A (001) film of Sc3Se (about 8 Å thick) was studied in PBEsol+SOC, where its WF equals 3.24 eV.
The (001) surface of LuSn2 (Cmcm) (8.5 Å film) was studied in HSE12, where its WF equals 4.01 eV.
The (100) face of Ta3GeN (Cmcm) (Ta3GeN-terminated, with Ta3GeN beneath) was studied in r²SCAN, where its WF equals 3.95 eV.
Within r²SCAN, the (041) face of Sc2AlB6 (Pbam) is found to have a WF of 4.08 eV.
The (010) face of TiWNi2Si2 (P21/m) (7.2 Å thick film) was studied in r²SCAN, where its WF equals 4.66 eV.
Within r²SCAN, the (100) face of antiperovskite Ni3InN (NiIn-terminated, with Ni2N beneath) is found to have a WF of 4.40 eV.
The (001) face of SrCoZn2Ga (P4/mmm) (CoZn2-terminated, with SrGa beneath) was studied in r²SCAN, where its WF equals 4.36 eV.
The (010) surface of Ti3WIr2 (Cmmm) (ending in TiIr over TiW) was studied in r²SCAN, where its WF equals 4.47 eV.
Within r²SCAN, the (010) face of ordered W0.5Mo0.5 (Amm2) (4.4 Å thick film) is found to have a WF of 4.51 eV.
The (116) face of SmTc2Si2 (I4/mmm) was studied in r²SCAN, where its WF equals 4.03 eV.
The (110) surface of La3Sn (Pm-3m) (ending in LaSn over 2 La) was studied in r²SCAN, where its WF equals 3.17 eV.
Within r²SCAN, the (110) surface of Pt2AuZn4 (Cmmm) (ending in Zn over Zn and Pt) is found to have a WF of 4.06 eV.
Within r²SCAN, the (301) face of Ni8Ge (I4/mmm) (Ni8Ge-terminated, with Ni8Ge beneath) is found to have a WF of 4.91 eV.
The (111) face of Rh3Ga (Pm-3m) (6.6 Å thick film) was studied in HSE12s, where its WF equals 4.82 eV.
Within r²SCAN, the (0001) surface of Mg2B (R3m) (ending in Mg over 2 B) is found to have a WF of 4.25 eV.
The (101) face of La5In3 (I4/mcm) (11.0 Å thick film) was studied in r2SCAN+SOC, where its WF equals 3.13 eV.
Within r²SCAN, the (001) face of ScNbCo2Bi2 (Pmn21) (terminated by half a plane of Co, with Co and NbBi beneath) is found to have a WF of 3.46 eV.
Within LDA, the (100) face of La4Ag3Sn (I4/mmm) (8.1 Å thick film) is found to have a WF of 3.43 eV.
Within r²SCAN, the (110) face of Hf2TaPt6 (Cmcm) is found to have a WF of 4.31 eV.
The (210) surface of ZrFeSb (F-43m) was studied in r²SCAN, where its WF equals 3.72 eV.
Within r2SCAN+rVV10, the (021) face of AuTe2Cl (Cmcm) (Cl-terminated, with Te beneath) is found to have a WF of 5.95 eV.
The (0001) surface of NiAs-type MnSb (P63/mmc) (ending in half a plane of Mn over Sb) was studied in r²SCAN, where its WF equals 3.78 eV.
Within r2SCAN+rVV10, the (01-11) face of delta-Pd2Al3 (P-3m1) is found to have a WF of 4.47 eV.
Within r2SCAN+rVV10, the (211) face of Y4Sb3 (I-43d) (terminated by half a plane of Y, with Y and Sb beneath) is found to have a WF of 2.74 eV.
Within r²SCAN, the (213) face of TaPdPt2 (I4/mmm) is found to have a WF of 4.86 eV.
Within r2SCAN+rVV10, the (01-15) face of Ca2Pd3 (R-3m) is found to have a WF of 2.75 eV.
Within r2SCAN+rVV10, the (001) face of CaY4Bi5 (Immm) (terminated by half a plane of CaBi, with Y beneath) is found to have a WF of 4.30 eV.
The (110) surface of Ca2LaY (P4mm) (5.3 Å film) was studied in r2SCAN+SOC, where its WF equals 2.75 eV.
Within r2SCAN+rVV10, the (001) face of CuSbAs2 (I-42d) is found to have a WF of 4.55 eV.
Within r²SCAN, the (0001) face of NdAu3Al7 (R-3c) (terminated by half a plane of Nd, with 3 Al beneath) is found to have a WF of 3.87 eV.
The (110) face of Zr2Co2In (P4/mbm) was studied in r²SCAN, where its WF equals 4.03 eV.
The (001) face of CaLaCuAl7 (P4mm) (Cu-terminated, with 2 Al beneath) was studied in r²SCAN, where its WF equals 4.39 eV.